Simulation summary

Task: estimate the r2SCAN and r2SCAN+rVV10 result for Ba2HfSe4 (I4/mmm, no. 139).
Answer: optical dielectric constant 7.15, ionic dielectric constant ε_ion 27.7, refractive index 2.67, optical anisotropy Δn 0.171, sub-gap reflectivity R 0.207 and electronic polarisability 34.6 Å³ per formula unit